DFT results

crystal, symmetry, case, theory, remark, result, observed
hexagonal LiBaP, "P6̄m2, hexagonal", "La replacing Ba (LaBa), 1 in 8", r²SCAN+rVV10, -, substitutional energy 0.2 eV, -
quicklime, -, no spin, r2SCAN, -, calculated density 3.38 g/cm³; cohesive energy 5.68 eV/atom, "CaO (Fm-3m): cohesive energy = 5.505 eV per atom; CaO (halite, Fm-3m): density = 3.35 g/cm³ (calculated from molar volume)"
tetragonal CsRb₃Pd₂H₈, "P4̄, tetragonal", -, MACE-MPA-0 (machine-learned potential), -, polycrystalline transverse sound velocity 1.323 km/s; elastic-constant Debye temperature T_D 157.3 K, -
tetragonal BaMg₈Al₄, "I4/mmm, tetragonal", -, r2SCAN, -, partial DOS of Ba 5d states at E_F per eV and Ba atom 0.60; partial DOS of Al 3p states at E_F per eV and Al atom 0.41, -
tetragonal Ti₃Rh₂Ir, "P4/mmm, tetragonal", -, r2SCAN, -, bulk modulus K 208 GPa, -
orthorhombic Ba₅P₂O₂, "Ima2, orthorhombic", at 300 K, r²SCAN+rVV10, -, κ_lat 0.77 W m-1 K-1; isotope-pure lattice thermal conductivity (LTC) 0.77 W m-1 K-1; lattice thermal conductivity at a grain size of 100 nm 0.69 W m-1 K-1; phonon thermal diffusivity 0.60 mm²/s; volumetric specific heat at constant volume 1.28 MJ/(m³ K); heat-capacity-weighted anharmonic linewidth (% of frequency) 7.3, -
Mo2TiCrN4, Imma, -, PBEsol, -, volume 9 Å³ per atom, -
monoclinic HfNbS₄, "C2/m, monoclinic", -, r²SCAN+rVV10, -, worst-axis resistivity scaling figure of merit ρ_0 × λ 178 ×10⁻¹⁶ Ω m², -
C6H4N4O3Zn, P21/c, "N vacancy, site 4e at 0.36 0.02 0.89", r²SCAN+rVV10 with HSE06 band edges, further charges may be stable, no. of unpaired electrons for defect charge +1 0.00; no. of unpaired electrons for defect charge 0 1, -
monoclinic BiZnF₅, "C2/c, monoclinic", -, r²SCAN shifted to the HSE06 gap+SOC, -, principal index of refraction at λ = 589 nm with vibration direction 4° from c 1.65; RI at 589 nm (almost normal to the bc plane) 1.68; refractive index at 589 nm for light polarized along b 1.68, -
tetragonal NaBiCd₂O₄, "I4̄m2, tetragonal", -, r2SCAN, -, convex hull distance ΔE_hull 58 meV/atom; cohesive energy 3.42 eV/atom; calculated density 7.96 g/cm³; formation energy per atom including spin-orbit coupling -1.251 eV/atom, -
AgCuI2Br6, P-1, -, HSE06, -, computed E_g (1L) 0.79 eV, -
hexagonal KZnSb, "P6₃/mmc, hexagonal", (0001) slab, r2SCAN, -, surface formation energy 0.4 J m⁻², -
TiNbAs, Pnma, -, r2SCAN, -, imaginary part of the interband dielectric function at 0.5 eV 63; imaginary part of the interband dielectric function at 0.75 eV 44; imaginary part of the interband dielectric function at 1 eV 35; imaginary part of the interband dielectric function at 1.25 eV 28; imaginary part of the interband dielectric function at 1.5 eV 29; imaginary part of the interband dielectric function at 2 eV 25, -
tetragonal potassium tetraperoxovanadate, "I4̄2m, tetragonal", -, r2SCAN, -, root-mean-square displacement of K along one axis at 298 K 0.167 Å; root-mean-square displacement of V along one axis at 298 K 0.093 Å; root-mean-square displacement of O along one axis at 298 K 0.132 Å, -
cubic Ni₇Pt, "Fm3̄m, cubic", -, PBEsol, -, electron-phonon resistivity at 300 K 3 μΩ cm, -
spinel cadmium chromium sulfide, "Fd3̄m, cubic", -, time-dependent r²SCAN, -, energy of the dominant peak in the electron energy-loss spectrum from time-dependent DFT 20.8 eV, -
orthorhombic Li₇Ge₂, "Cmmm, orthorhombic", electrons in the conduction band, r²SCAN+SOC, "The undoped crystal's own electrons and holes change the coefficient by 10 μV/K or more up to 10²¹ per cm³ at 300 K, up to 10²¹ at 600 K and up to 10²¹ at 900 K, and the second set's often at heavier doping and lower temperature too. Those values hang on the overlap, and on giving electrons and holes the same relaxation time. r2SCAN can close a real gap. HSE06 gives these bands no gap", maximum PF/τ at 300 K 0.29 ×10¹⁰ W/(m K² s); maximum PF/τ at 600 K 1.1 ×10¹⁰ W/(m K² s); maximum PF/τ at 900 K 1.4 ×10¹⁰ W/(m K² s), -
tetragonal Al₁₀As₈BiP, "P4̄, tetragonal", -, PBEsol, -, formation energy -0.4 eV/atom, -
triclinic Sr₁₆V₇MoO₃₂, "P1̄, triclinic", -, r²SCAN+U, -, volume 13 Å³ per atom, -
hexagonal HfRhSn, "P6̄2m, hexagonal", -, r2SCAN, -, mean Bader charge on hafnium atoms 1.66 e; mean Bader charge on rhodium atoms -1.56 e; mean Bader charge on tin atoms -0.11 e, -
tetragonal La₂Ir₄BiSb₃, "P4̄m2, tetragonal", -, r2SCAN, -, Sb 5p orbital occupancy per atom 3.3; E_F-referenced center of mass of the occupied Sb 5p partial DOS -4.32 eV, -
ZrNiGe, Pnma, "(100) surface, ending in half a plane of Zr over half a plane of Zr and Ni", r2SCAN, -, electron work function 3.7 eV, -
gallium(III) arsenide, -, +2.25% shear strain between [110] and [001], r2SCAN, -, lowest ω_opt(Γ) (< 0 if imaginary) 263.1 cm-1, -